Formula & Symmetry & Method & Result \\
\hline
SnMgO3 & C2/m & DFT (PBE) & unit cell volume (Z = 4) 246.3 Å³ \\
Hg2SeTe & P-4m2 & DFT (LDA) & unit cell volume 123.9 Å³; number of formula units Z 1 \\
Al2ZnP2I2 & Fmm2 & PET-MAD-S 1.6+D3(BJ) (machine-learned potential) & unit cell volume (Z = 4) 753.7 Å³; volume per atom 26.92 Å³ \\
Sn2CuSb3 & Cc & r2SCAN+rVV10 & unit cell volume 749.8 Å³; number of formula units Z 4 \\
AuCu2Pt6La3 & C2/m & hybrid DFT (HSE06) & unit cell volume (24 atoms) 450.9 Å³ \\
Cr2C & I4/mcm & vdW-DF3-opt2 & unit cell volume 106.4 Å³; number of atoms in the cell 12; volume per atom 8.868 Å³ \\
YOsSi & P4/nmm & DFT (PBE) & unit cell volume 116.6 Å³; number of atoms in the cell 6 \\
Cr2MgB2 & I4/mmm & DFT (r2SCAN) & unit cell volume (10 atoms) 112.6 Å³; volume per atom 11.26 Å³ \\